CaCu<sub>2</sub>Au<sub>3</sub> (P6/mmm) | GGA-PBEsol | bulk modulus B 117 GPa
HfTaGe (P4/nmm) | r²SCAN | bulk modulus B 168 GPa
SrAg<sub>2</sub>O<sub>4</sub> (I4<sub>1</sub>/a) | r²SCAN | bulk modulus B 104 GPa
La<sub>2</sub>FeAgC (P4/mmm) | r²SCAN | bulk modulus B 79 GPa
Mg<sub>4</sub>Te<sub>3</sub>Br<sub>2</sub> (I-4m2) | r2SCAN+rVV10 | bulk modulus B 24 GPa
ordered Cs<sub>0.25</sub>Rb<sub>0.25</sub>K<sub>0.5</sub>I (P2/m) | PET-OMat-S+D3(BJ) (machine-learned potential) | bulk modulus B 12 GPa
Mo<sub>3</sub>Be<sub>4</sub>B<sub>4</sub> (I4/mmm) | r²SCAN | bulk modulus B 245 GPa
Fe3Pd2Pt4Ni3 (P2/m) | EAM (force field) | bulk modulus B 202 GPa
Mo<sub>4</sub>GaPbC<sub>2</sub> (P-6m2) | PET-MAD-S 1.6 (machine-learned potential) | bulk modulus B 183 GPa
Y3LuAl4 (Im-3m) | PET-OMat-S (machine-learned potential) | bulk modulus B 65 GPa
Y2Ni2Ga3 (C2/m) | r²SCAN | bulk modulus B 101 GPa
FePdPtCu (I-4m2) | r²SCAN | bulk modulus B 200 GPa
Sr<sub>2</sub>Pd<sub>6</sub>Sb<sub>3</sub> (P-62m) | r²SCAN | bulk modulus B 83 GPa
PdCuBiSeS (Cmc2<sub>1</sub>) | SevenNet-0 (machine-learned potential) | bulk modulus B 64 GPa
MoNi<sub>6</sub>Ga (P4/mmm) | r²SCAN | bulk modulus B 226 GPa
LaPd<sub>3</sub>Se<sub>4</sub> (Pm-3n) | r²SCAN | bulk modulus B 92 GPa